DFT results

Task: estimate the r²SCAN+rVV10 result for ErAs(100) on AlTaO4(010) (remark: this method failed a lab check: work of separation).
Answer: separation work 0.87 J m⁻²

Q: What does r²SCAN+rVV10 give for Ni3Se2(01-12) on fcc Co(110)?
A: The separation work is 3.04 J m⁻², the d_min (film–substrate) is 2.42 Å and the Φ(Ni3Se2) − Φ(Co) is 0.320 eV.

Task: estimate the r²SCAN+rVV10 result for P42/nmc HfO2(101) on R-3m Sb2Te3(0001).
Answer: separation work 0.42 J m⁻², d_min (film–substrate) 2.92 Å and interfacial dipole shift 0.17 eV

Q: What does r²SCAN+rVV10 give for CuAu(101) on MoO2(010) (tugarinovite structure)?
A: The ideal work of separation (W_sep) is 0.79 J m⁻², the adhesion energy W_ad (capped at twice the metal's surface energy) is 0.79 J m⁻², the wetting angle is 116 degrees and the equilibrium interfacial distance d_0 is 1.87 Å.

Q: What does r²SCAN+rVV10 give for Ti3Al(10-10) on Co2Si(001)?
A: The separation work is 4.37 J m⁻², the d_min (film–substrate) is 2.31 Å and the Φ(Ti3Al) − Φ(Co2Si) is -0.62 eV.

Task: estimate the r²SCAN+rVV10 result for CuGaTe2(110) on PbS(110).
Answer: separation work 0.852 J m⁻², d_min (film–substrate) 2.28 Å and interfacial dipole shift 0.707 eV

Q: What does r²SCAN+rVV10 give for δ-NbN(100) on trigonal Si3N4(10-10) (remark: this method failed a lab check: work of separation)?
A: The separation work is 2.27 J m⁻².

Task: estimate the r²SCAN+rVV10 result for MoN(0001) (δ-MoN type) covered by Pt(111) (remark: this method failed its lab check).
Answer: ideal work of separation (W_sep) 2.98 J m⁻², adhesion energy W_ad (capped at twice the metal's surface energy) 2.98 J m⁻² and wetting angle 65 degrees

Q: What does r²SCAN+rVV10 give for P63mc CdS(10-10) on P-1 Fe3Al2Si3(001)?
A: The separation work is 1.41 J m⁻², the d_min (film–substrate) is 2.27 Å and the interfacial dipole shift is 0.21 eV.

Task: estimate the r²SCAN+rVV10 result for AlB2-type YSi2(10-10) on monoclinic MoO2(010).
Answer: separation work 1.97 J m⁻², d_min (film–substrate) 1.66 Å and Φ(YSi2) − Φ(MoO2) -1.52 eV

Q: What does r²SCAN+rVV10 give for AuSn4(001) on Pa(101)?
A: The separation work is 2.17 J m⁻², the d_min (film–substrate) is 2.93 Å and the Φ(AuSn4) − Φ(Pa) is 0.71 eV.

Task: estimate the r²SCAN+rVV10 result for Hf5Al3N(10-10) on Sr2Nb5O9(001).
Answer: separation work 1.71 J m⁻², d_min (film–substrate) 1.90 Å and Φ(Hf5Al3N) − Φ(Sr2Nb5O9) 1.75 eV

Task: estimate the r²SCAN+rVV10 result for Fm-3m Cu(100) on P213 PtAl(100).
Answer: separation work 3.11 J m⁻², d_min (film–substrate) 2.43 Å and Φ(Cu) − Φ(PtAl) 0.154 eV

Task: estimate the r²SCAN+rVV10 result for Co2B(101) on LiO(10-10) (remark: this method failed a lab check: work of separation).
Answer: separation work 2.59 J m⁻²

Task: estimate the r²SCAN+rVV10 result for Co2B(110) on Tl(0001).
Answer: separation work 2.20 J m⁻², d_min (film–substrate) 2.70 Å and Φ(Co2B) − Φ(Tl) 1.47 eV

Q: What does r²SCAN+rVV10 give for NbO2(100) on SrZnO2(001)?
A: The separation work is 2.36 J m⁻², the d_min (film–substrate) is 1.88 Å and the interfacial dipole shift is 0.98 eV.

Q: What does r²SCAN+rVV10 give for In(101) on Sn(100), coincidence cell 3?
A: The separation work is 1.06 J m⁻², the d_min (film–substrate) is 3.01 Å and the Φ(In) − Φ(Sn) is -0.0524 eV.

Task: estimate the r²SCAN+rVV10 result for BaF2(111) on RbI(100).
Answer: separation work 0.23 J m⁻², d_min (film–substrate) 2.88 Å and interfacial dipole shift 0.09 eV

Q: What does r²SCAN+rVV10 give for tetragonal BaTiO3(110) on CuGaSe2(101), coincidence cell 2?
A: The separation work is 0.775 J m⁻², the d_min (film–substrate) is 1.89 Å and the interfacial dipole shift is -0.976 eV.

Task: estimate the r²SCAN+rVV10 result for BaCu2Se2(100) on AgAlSe2(110).
Answer: separation work 0.891 J m⁻², d_min (film–substrate) 2.34 Å and interfacial dipole shift -0.308 eV

Task: estimate the r²SCAN+rVV10 result for ZnO(11−20) (wurtzite type) covered by Ni(111) (remark: this method failed a lab check: a work of adhesion's change between two substrates).
Answer: ideal work of separation (W_sep) 1.76 J m⁻², adhesion energy W_ad (capped at twice the metal's surface energy) 1.76 J m⁻² and wetting angle 107 degrees

Task: estimate the r²SCAN+rVV10 result for I4/mcm Co2B(101) on Im-3m Nb(100).
Answer: separation work 5.10 J m⁻², d_min (film–substrate) 2.22 Å and Φ(Co2B) − Φ(Nb) 0.84 eV

Task: estimate the r²SCAN+rVV10 result for TaSi2(0001) on LaCu2(0001), coincidence cell 3.
Answer: separation work 3.45 J m⁻², d_min (film–substrate) 2.22 Å and Φ(TaSi2) − Φ(LaCu2) 0.0381 eV

Q: What does r²SCAN+rVV10 give for I4/mcm BaTe2(112) on P4mm BaTiO3(110)?
A: The separation work is 0.999 J m⁻², the d_min (film–substrate) is 2.48 Å and the interfacial dipole shift is -0.0665 eV.

Task: estimate the r²SCAN+rVV10 result for Ru(10-10) on Ag2BaS2(10-11) (remark: this method failed a lab check: work of separation).
Answer: separation work 1.81 J m⁻²

Q: What does r²SCAN+rVV10 give for MoSi2(001) on WSi2(001)?
A: The separation work is 5.71 J m⁻², the d_min (film–substrate) is 2.61 Å and the Φ(MoSi2) − Φ(WSi2) is 0.00116 eV.

Q: What does r²SCAN+rVV10 give for OsAl2(001) on LiF(100)?
A: The separation work is 0.299 J m⁻², the d_min (film–substrate) is 3.02 Å and the interfacial dipole shift is 0.631 eV.

Q: What does r²SCAN+rVV10 give for Pnnm RuAs2(010) on Fm-3m HfO2(111)?
A: The separation work is 0.801 J m⁻², the d_min (film–substrate) is 2.23 Å and the interfacial dipole shift is -0.150 eV.

Task: estimate the r²SCAN+rVV10 result for TiTc(110) on CaHI(001) (remark: this method failed a lab check: work of separation).
Answer: separation work 0.52 J m⁻²

Q: What does r²SCAN+rVV10 give for PbTe(111) on YSF(0001)?
A: The separation work is 0.530 J m⁻², the d_min (film–substrate) is 2.36 Å and the interfacial dipole shift is -1.23 eV.

Task: estimate the r²SCAN+rVV10 result for CeO2(111) on CdCl2(0001).
Answer: separation work 0.381 J m⁻², d_min (film–substrate) 3.27 Å and interfacial dipole shift 0.505 eV

Q: What does r²SCAN+rVV10 give for Sb2S3(100) on SiGe(110)?
A: The separation work is 0.98 J m⁻², the d_min (film–substrate) is 2.17 Å and the interfacial dipole shift is -0.60 eV.